DFT (r2SCAN) gives Eu2Si in Pnma a states at the Fermi level of 0.26 per eV per atom.